Computed values

r2SCAN's bands fitted to HSE06's (without spin-orbit coupling) predicts that NbI2Cl2 (Immm) (temperature: 900, bands: hse06, carriers: holes, doping: 19) has a HSE06 bandgap used in the calculation of 1.85 eV.